First-principles data

Hf3ZrSe8 (P2/m)
functional: PBE+D3(BJ)
volume of the conventional unit cell: 291.3 Å³
number of formula units Z: 1

CuAgIn2Se4 (I-4)
functional: r2SCAN+SOC
volume of the conventional unit cell (16 atoms): 419.8 Å³

BaNiSn2 (Cmcm)
functional: r²SCAN
volume of the conventional unit cell: 419.8 Å³
number of formula units Z: 4

C11H20N2O3 (P1)
functional: r2SCAN+D4
remark: doubtful: the cell isn't fully relaxed
volume of the conventional unit cell: 294.7 Å³
number of atoms in the cell: 36

KNiRhF6 (F-43m)
functional: r2SCAN+U
volume of the conventional unit cell (Z = 4): 504.0 Å³

Na3Y2MnSe6 (C2/m)
functional: r²SCAN
volume of the conventional unit cell (Z = 2): 583.7 Å³

Ni3Fe (Pmmn)
functional: PET-OMat-S (machine-learned potential)
volume of the conventional unit cell (Z = 2): 87.88 Å³
volume per atom: 10.98 Å³

AlGe2TaO6 (P4/mmm)
functional: MACE-MPA-0 (machine-learned potential)
volume of the conventional unit cell: 119.5 Å³
number of formula units Z: 1
volume per atom: 11.95 Å³

TiRuCoGa (F-43m)
functional: DFT-LDA
volume of the conventional unit cell (16 atoms): 199.8 Å³

AgSi3As5 (P2/c)
functional: r2SCAN+rVV10
volume of the conventional unit cell: 780.1 Å³
number of atoms in the cell: 36

KSiH3 (P2_1/m)
functional: WC
volume of the conventional unit cell (10 atoms): 150.2 Å³

CoNi2Zn (P4/mmm)
functional: PET-OMat-S (machine-learned potential)
volume of the conventional unit cell: 45.74 Å³
number of atoms in the cell: 4

Sm2W3Si4 (P2_1/c)
functional: r²SCAN
volume of the conventional unit cell: 308.5 Å³
number of formula units Z: 2

ordered Sc0.5Al0.5N (C2/m)
functional: PET-OMAD-S (machine-learned potential)
volume of the conventional unit cell (16 atoms): 157.0 Å³

MgBi2F8 (C2/m)
functional: r2SCAN+D3(BJ)
volume of the conventional unit cell: 310.1 Å³
number of atoms in the cell: 22

beta-BaZn2As2 (I4/mmm)
functional: r2SCANh
volume of the conventional unit cell (Z = 2): 230.8 Å³

CuAuSn (F-43m)
functional: r2SCAN+SOC
volume of the conventional unit cell: 225.9 Å³
number of formula units Z: 4
volume per atom: 18.83 Å³

ZrGaGe2 (Cmcm)
functional: r²SCAN
volume of the conventional unit cell: 292.3 Å³
number of formula units Z: 4
volume per atom: 18.27 Å³

Rb2LiAlF6 (Fm-3m)
functional: GGA-PBEsol
volume of the conventional unit cell: 525.2 Å³
number of atoms in the cell: 40

HfZrWTiTe8 (C2)
functional: rev-vdW-DF2
volume of the conventional unit cell: 658.1 Å³
number of formula units Z: 2

Fe7Ni2 (Fmmm)
functional: r²SCAN
volume of the conventional unit cell: 416.2 Å³
number of formula units Z: 4

AlSi8As (Pmn2_1)
functional: r2SCAN+rVV10
volume of the conventional unit cell: 413.0 Å³
number of formula units Z: 2

Ni4V2O9 (P-3c1)
functional: r2SCAN+U
volume of the conventional unit cell: 291.0 Å³
number of atoms in the cell: 30
volume per atom: 9.700 Å³

LuCr2Mo5O12 (P1)
functional: r2SCAN+U
volume of the conventional unit cell: 232.8 Å³
number of formula units Z: 1